Calculated properties

We ran DFT-r2SCAN on LaNiIn$_{3}$ (Pnma, No. 62) and found that its energy above the convex hull is 10 meV per atom, its cohesive energy is 3.66 eV/atom, its D(E$_{F}$) is 0.45 per eV per atom, its band-structure Sommerfeld coefficient γ$_{band}$ is 5.30 mJ/(mol K²) and its calculated density is 7.84 g/cc.
We ran r2SCAN+U on BiMnO$_{4}$ (I4$_{1}$md, No. 109) and found that its energy above the convex hull is 135 meV per atom, its D(E$_{F}$) is 0.11 per eV per atom, its band-structure Sommerfeld coefficient γ$_{band}$ is 1.62 mJ/(mol K²), its calculated density is 7.42 g/cc and its DFT+SOC formation energy is -1.332 eV/atom.
We ran DFT-r2SCAN on Zr$_{3}$Au$_{5}$ (P4/mmm, No. 123) and found that its energy above the convex hull is 37 meV per atom, its cohesive energy is 4.88 eV/atom, its D(E$_{F}$) is 0.47 per eV per atom, its band-structure Sommerfeld coefficient γ$_{band}$ is 8.88 mJ/(mol K²), its calculated density is 13.68 g/cc and its DFT+SOC formation energy is -0.640 eV/atom.
We ran DFT-r2SCAN on BaOsH$_{9}$ (P6$_{3}$/mmc, No. 194) and found that its energy above the convex hull is 143 meV per atom, its cohesive energy is 3.04 eV/atom, its D(E$_{F}$) is 0.10 per eV per atom, its band-structure Sommerfeld coefficient γ$_{band}$ is 2.8 mJ/(mol K²), its calculated density is 5.07 g/cc and its DFT+SOC formation energy is -0.201 eV/atom.
When Tl2Cu2CrSe4 (C2/m) is calculated with DFT-r2SCAN, the energy above the convex hull is 21 meV per atom, the cohesive energy is 3.32 eV/atom, the D(E$_{F}$) is 0.36 per eV per atom, the band-structure Sommerfeld coefficient γ$_{band}$ is 7.65 mJ/(mol K²), the calculated density is 7.47 g/cc and the DFT+SOC formation energy is -0.446 eV/atom.
When Fr$_{2}$Tl$_{3}$Pb (C2/c, No. 15) is calculated with DFT-r2SCAN, the energy above the convex hull is 27 meV per atom, the D(E$_{F}$) is 0.39 per eV per atom, the band-structure Sommerfeld coefficient γ$_{band}$ is 5.58 mJ/(mol K²), the calculated density is 7.65 g/cc and the DFT+SOC formation energy is -0.212 eV/atom.
We ran DFT-r2SCAN on Zr$_{5}$CuPb$_{3}$ (P6$_{3}$/mcm, No. 193) and found that its energy above the convex hull is 0.0 meV per atom, its cohesive energy is 4.93 eV/atom, its D(E$_{F}$) is 0.68 per eV per atom, its band-structure Sommerfeld coefficient γ$_{band}$ is 14.49 mJ/(mol K²), its calculated density is 9.64 g/cc and its DFT+SOC formation energy is -0.404 eV/atom.
When Sr$_{3}$CuAg$_{2}$ (Pnma, No. 62) is calculated with DFT-r2SCAN, the energy above the convex hull is 25 meV per atom, the cohesive energy is 2.70 eV/atom, the D(E$_{F}$) is 0.49 per eV per atom, the band-structure Sommerfeld coefficient γ$_{band}$ is 6.96 mJ/(mol K²) and the calculated density is 4.85 g/cc.
When Ni$_{12}$In$_{3}$Sb (P4/mmm, No. 123) is calculated with DFT-r2SCAN, the energy above the convex hull is 57 meV per atom, the cohesive energy is 4.16 eV/atom, the D(E$_{F}$) is 0.65 per eV per atom, the band-structure Sommerfeld coefficient γ$_{band}$ is 24.6 mJ/(mol K²), the calculated density is 9.64 g/cc and the DFT+SOC formation energy is -0.065 eV/atom.
We ran DFT-r2SCAN on CuAgAu$_{4}$ (Cmmm, No. 65) and found that its energy above the convex hull is 59 meV per atom, its cohesive energy is 3.41 eV/atom, its D(E$_{F}$) is 0.28 per eV per atom, its band-structure Sommerfeld coefficient γ$_{band}$ is 3.96 mJ/(mol K²), its calculated density is 15.87 g/cc and its DFT+SOC formation energy is 0.002 eV/atom.
We ran DFT-r2SCAN on Sc$_{2}$Pt$_{2}$In (P4/mbm, No. 127) and found that its energy above the convex hull is 1 meV per atom, its cohesive energy is 5.51 eV/atom, its D(E$_{F}$) is 0.51 per eV per atom, its band-structure Sommerfeld coefficient γ$_{band}$ is 5.95 mJ/(mol K²), its calculated density is 10.38 g/cc and its DFT+SOC formation energy is -1.124 eV/atom.
When CaCo6Ga6 (Immm) is calculated with DFT-r2SCAN, the energy above the convex hull is 12 meV per atom, the cohesive energy is 3.89 eV/atom, the D(E$_{F}$) is 0.42 per eV per atom, the band-structure Sommerfeld coefficient γ$_{band}$ is 12.9 mJ/(mol K²) and the calculated density is 7.50 g/cc.
When MnPd$_{9}$Ga$_{2}$ (P4/mmm, No. 123) is calculated with DFT-r2SCAN, the energy above the convex hull is 40 meV per atom, the cohesive energy is 4.24 eV/atom, the D(E$_{F}$) is 0.74 per eV per atom, the band-structure Sommerfeld coefficient γ$_{band}$ is 20.8 mJ/(mol K²) and the calculated density is 10.85 g/cc.
When LaPdGe$_{3}$ (I4mm, No. 107) is calculated with DFT-r2SCAN, the energy above the convex hull is 2 meV per atom, the cohesive energy is 4.64 eV/atom, the D(E$_{F}$) is 0.23 per eV per atom, the band-structure Sommerfeld coefficient γ$_{band}$ is 2.75 mJ/(mol K²) and the calculated density is 7.58 g/cc.
We ran DFT-r2SCAN on Ac$_{2}$HgIO$_{8}$ (C2/m, No. 12) and found that its energy above the convex hull is 56 meV per atom, its cohesive energy is 4.38 eV/atom, its D(E$_{F}$) is 0.34 per eV per atom, its band-structure Sommerfeld coefficient γ$_{band}$ is 9.6 mJ/(mol K²), its calculated density is 7.66 g/cc and its DFT+SOC formation energy is -1.745 eV/atom.
When Rh$_{4}$Sn$_{3}$P (Pm, No. 6) is calculated with DFT-r2SCAN, the energy above the convex hull is 74 meV per atom, the cohesive energy is 4.89 eV/atom, the D(E$_{F}$) is 0.45 per eV per atom, the band-structure Sommerfeld coefficient γ$_{band}$ is 8.56 mJ/(mol K²), the calculated density is 9.50 g/cc and the DFT+SOC formation energy is -0.517 eV/atom.
When LaCo$_{2}$Ga$_{9}$ (P6/mmm, No. 191) is calculated with DFT-r2SCAN, the energy above the convex hull is 41 meV per atom, the cohesive energy is 3.56 eV/atom, the D(E$_{F}$) is 0.29 per eV per atom, the band-structure Sommerfeld coefficient γ$_{band}$ is 8.3 mJ/(mol K²) and the calculated density is 7.26 g/cc.
We ran DFT-r2SCAN on MoFeP (P-62m) and found that its energy above the convex hull is 39 meV per atom, its D(E$_{F}$) is 0.73 per eV per atom, its band-structure Sommerfeld coefficient γ$_{band}$ is 5.19 mJ/(mol K²) and its calculated density is 8.29 g/cc.
When Li$_{4}$Au$_{2}$ZnSn (P$\bar{4}$m2, No. 115) is calculated with DFT-r2SCAN, the energy above the convex hull is 4 meV per atom, the cohesive energy is 2.73 eV/atom, the D(E$_{F}$) is 0.30 per eV per atom, the band-structure Sommerfeld coefficient γ$_{band}$ is 5.60 mJ/(mol K²), the calculated density is 7.94 g/cc and the DFT+SOC formation energy is -0.502 eV/atom.
We ran DFT-r2SCAN on Ti$_{4}$AsN$_{3}$ (P6$_{3}$/mmc, No. 194) and found that its energy above the convex hull is 69 meV per atom, its cohesive energy is 6.15 eV/atom, its D(E$_{F}$) is 0.31 per eV per atom, its band-structure Sommerfeld coefficient γ$_{band}$ is 5.92 mJ/(mol K²) and its calculated density is 5.79 g/cc.
When Y$_{5}$Pt$_{3}$ (P6$_{3}$/mcm, No. 193) is calculated with DFT-r2SCAN, the energy above the convex hull is 41 meV per atom, the cohesive energy is 5.75 eV/atom, the D(E$_{F}$) is 0.90 per eV per atom, the band-structure Sommerfeld coefficient γ$_{band}$ is 16.88 mJ/(mol K²), the calculated density is 8.94 g/cc and the DFT+SOC formation energy is -1.035 eV/atom.
When GdRuC$_{2}$ (Cmcm, No. 63) is calculated with DFT-r2SCAN, the energy above the convex hull is 32 meV per atom, the cohesive energy is 6.66 eV/atom, the D(E$_{F}$) is 0.47 per eV per atom, the band-structure Sommerfeld coefficient γ$_{band}$ is 4.40 mJ/(mol K²) and the calculated density is 8.89 g/cc.
We ran r2SCAN+rVV10 on CaYNi2 (R3m) and found that its energy above the convex hull is 98 meV per atom, its cohesive energy is 4.27 eV/atom, its D(E$_{F}$) is 0.55 per eV per atom, its band-structure Sommerfeld coefficient γ$_{band}$ is 5.20 mJ/(mol K²) and its calculated density is 4.33 g/cc.
We ran DFT-r2SCAN on Ta$_{2}$RuB$_{2}$ (P4/mnc, No. 128) and found that its energy above the convex hull is 31 meV per atom, its cohesive energy is 7.65 eV/atom, its D(E$_{F}$) is 0.44 per eV per atom, its band-structure Sommerfeld coefficient γ$_{band}$ is 5.20 mJ/(mol K²), its calculated density is 13.69 g/cc and its DFT+SOC formation energy is -0.736 eV/atom.
We ran DFT-r2SCAN on SmCr$_{4}$Al$_{8}$ (I4/mmm, No. 139) and found that its energy above the convex hull is 0.0 meV per atom, its D(E$_{F}$) is 0.27 per eV per atom, its band-structure Sommerfeld coefficient γ$_{band}$ is 8.3 mJ/(mol K²), its calculated density is 4.47 g/cc and its net moment of the non-4f electrons is 0.00 μB per formula unit.
We ran DFT-r2SCAN on SrLaAl (P6$_{3}$/mmc, No. 194) and found that its energy above the convex hull is 72 meV per atom, its cohesive energy is 3.34 eV/atom, its D(E$_{F}$) is 0.23 per eV per atom, its band-structure Sommerfeld coefficient γ$_{band}$ is 1.59 mJ/(mol K²) and its calculated density is 4.28 g/cc.
When Pb2CdRuO6 (P21/c) is calculated with DFT-r2SCAN, the energy above the convex hull is 39 meV per atom, the cohesive energy is 4.18 eV/atom, the D(E$_{F}$) is 0.17 per eV per atom, the band-structure Sommerfeld coefficient γ$_{band}$ is 4.0 mJ/(mol K²), the calculated density is 8.95 g/cc and the DFT+SOC formation energy is -1.112 eV/atom.
When FrFe2Cl8 (C2/m) is calculated with r2SCAN+U+rVV10, the energy above the convex hull is 107 meV per atom, the D(E$_{F}$) is 0.15 per eV per atom, the band-structure Sommerfeld coefficient γ$_{band}$ is 3.7 mJ/(mol K²), the calculated density is 3.03 g/cc and the DFT+SOC formation energy is -1.115 eV/atom.
When MgHfPdCu (F$\bar{4}$3m, No. 216) is calculated with DFT-r2SCAN, the energy above the convex hull is 45 meV per atom, the cohesive energy is 4.43 eV/atom, the D(E$_{F}$) is 0.58 per eV per atom, the band-structure Sommerfeld coefficient γ$_{band}$ is 5.44 mJ/(mol K²), the calculated density is 9.43 g/cc and the DFT+SOC formation energy is -0.410 eV/atom.
When Sc$_{3}$IrGa$_{3}$ (C2/m, No. 12) is calculated with DFT-r2SCAN, the energy above the convex hull is 42 meV per atom, the cohesive energy is 4.74 eV/atom, the D(E$_{F}$) is 0.52 per eV per atom, the band-structure Sommerfeld coefficient γ$_{band}$ is 8.61 mJ/(mol K²), the calculated density is 6.75 g/cc and the DFT+SOC formation energy is -0.776 eV/atom.
When ScRh$_{4}$CuIn$_{2}$ (P4/mmm, No. 123) is calculated with DFT-r2SCAN, the energy above the convex hull is 8 meV per atom, the cohesive energy is 4.90 eV/atom, the D(E$_{F}$) is 0.40 per eV per atom, the band-structure Sommerfeld coefficient γ$_{band}$ is 7.60 mJ/(mol K²) and the calculated density is 10.08 g/cc.
When Ti$_{4}$NbIn$_{5}$ (P4/mmm, No. 123) is calculated with DFT-r2SCAN, the energy above the convex hull is 19 meV per atom, the cohesive energy is 3.94 eV/atom, the D(E$_{F}$) is 0.52 per eV per atom, the band-structure Sommerfeld coefficient γ$_{band}$ is 12.4 mJ/(mol K²) and the calculated density is 7.41 g/cc.